Calculated properties

* Pd2CuF6 (C2/c): r²SCAN+rVV10 shifted to the HSE06 gap direct absorption onset at α = 1 μm⁻¹ 2.92 eV, theoretical E_onset − Eg 0.11 eV, direct absorption onset at α = 10 μm⁻¹ 2.97 eV, direct absorption coefficient at 589 nm 0.00 per μm, limiting efficiency of a 0.5-micrometre-thick solar cell based on the direct absorption spectrum 5.3 %